Simulation summary

formula; symmetry; theory; remark; result
RbVBr3; P63/mmc, #194; DFT (PBEsol); other calculations of this phase find no net moment; net magnetic moment 3.0 μB/formula unit
litharge-type SnO; -; rev-vdW-DF2; -; total spin moment 0.00 μB per formula unit